First-principles data

NiPt2Cu3 in Pmmm, #47 by PBEsol+SOC (remark: another spin order may be lower) -> net moment 0.90 μB/formula unit
HfVSSe3 in P3m1, #156 by PBE+D3(BJ) (remark: another spin order may be lower) -> total magnetization per formula unit 1.05 μB
SrNiF4 in Cmc21 by r²SCAN+U -> net moment 0.00 μB/formula unit
FePtAu in P4mm, #99 by r²SCAN -> net moment per formula unit 3.58 μB
Zr6PdPb2 in P-62m, #189 by GGA-PBEsol -> total spin moment 0.00 μB/formula unit
cubic CaZrF6 in Fm-3m by r²SCAN -> net magnetic moment 0.00 μB per formula unit
Fe2Co in P-3m1, #164 by LDA -> net magnetic moment 6.78 μB per formula unit
Cs4PtAu2 in I-42d, #122 by r²SCAN -> total magnetic moment per formula unit 0.00 μB
Cs2BeTe2 in Ibam, #72 by r²SCAN+rVV10 -> net magnetic moment 0.00 μB per formula unit
CuCrF8 in Cmcm by r²SCAN+U+rVV10 (remark: the magnetic order is undecided) -> total magnetization per formula unit 1.0 μB
ZrCrSi in P4/nmm, #129 by r²SCAN -> total spin moment per formula unit 0.00 μB
NiCuSb2 in Pnnm by r²SCAN -> magnetic moment 0.00 μB/formula unit
Zr2CuSi in Pmc21, #26 by r²SCAN -> net magnetic moment 0.00 μB per formula unit
BaNdAl3O7 in Cmm2 by r²SCAN (remark: 4f moments left out) -> magnetic moment per formula unit 0.00 μB
Ag2In in P42/mnm, #136 by r²SCAN -> magnetic moment per formula unit 0.00 μB
Na2GdAcTe4 in Cccm, #66 by r²SCAN+rVV10 -> net magnetic moment 0.00 μB/formula unit
BaCo2O4 in Ama2 by r²SCAN -> total spin moment 0.00 μB/formula unit
MnCu4Ga in P-3m1 by r²SCAN -> total magnetic moment 0.00 μB/formula unit
Ag2MnTeO6 in P6322, #182 by r²SCAN+U+rVV10 -> net magnetic moment 0.00 μB per formula unit
Cu3Mn4ThO12 in Im-3 by r²SCAN+U -> magnetic moment 11.0 μB per formula unit
Ruddlesden-Popper SrSm2Al2O7 by r²SCAN (remark: 4f moments left out) -> total magnetization per formula unit 0.00 μB
ilmenite MgSnO3 by r²SCAN+rVV10 -> total spin moment 0.00 μB/formula unit
NaB3H8 in Pmn21, #31 by r²SCAN+rVV10 -> net moment per formula unit 0.00 μB
Nd2O2Se in P-3m1 by optB86b-vdW (remark: 4f moments left out) -> total magnetic moment 0.00 μB/formula unit